| Compound | Space group | System | Theory | BSE binding energy of the lowest singlet exciton [eV] | Energy of the first bright exciton relative to the lowest singlet exciton [meV] | Splitting between the lowest singlet and the first non-dark singlet [meV] | Total oscillator strength of the first bright excitonic transition [per nm³] | First bright exciton's oscillator strength in its most strongly absorbed polarisation [per nm³] | Exciton singlet–triplet splitting [meV] |
|---|---|---|---|---|---|---|---|---|---|
| trigonal K2Ti(AsO4)2 | P-3 | - | the Bethe-Salpeter equation (on r²SCAN's bands) | 1.616 | 115 | 115 | 0.15 | 0.2 | 175.7 |
| orthorhombic Sb2O(SeO3)2 | Imm2 | - | the Bethe-Salpeter equation (on r²SCAN's bands) | 0.972 | 0.000 | 0.000 | 2.21 | 6.6 | 877.6 |
| YGG (yttrium gallium garnet) | - | gap: G0W0 | the Bethe-Salpeter equation (on r²SCAN's bands) | 0.308 | 14 | 14 | 1.30 | 1.3 | 27.5 |